crystal; space group; case; method; remark; result
HfO4Zr; Pc; tantalum–silicon defect pair (TaHf–SiHf), an ordered alloy; r2SCAN; some electrons of Si_Hf–Ta_Hf(-2) may be the host's own; (-/2-) CTL above the VBM 4.36 eV
IrSnYb; P-62m; -; r2SCAN; -; resistivity × MFP, worst axis 24.5 ×10⁻¹⁶ Ω m²
ILaSe; R-3m; -; r2SCAN; -; "modulus of elasticity in shear 6 GPa; E-modulus 17 GPa"
GaInS5Sn2; Cmc2_1; -; r2SCAN+rVV10; -; "per-atom electron population of the occupied Sn(5s) states 1.8; VBM-referenced center of mass of the occupied Sn 5s partial DOS -5.68 eV; per-atom electron population of the occupied Sn(5p) states 1.6; per-atom electron population of the occupied S(3p) states 4.6; VBM-referenced center of mass of the occupied S 3p partial DOS -3.31 eV"